According to HSE06 with independent particles, at 1550 nm, MoTe$_{2}$ [P6$_{3}$/mmc] (wavelength: 1550) has a n at 1550 nm (HSE06, for ħω < direct E$_{g}$) of 4.07 and a HSE06 birefringence at 1550 nm (if below the direct band gap) of 0.514.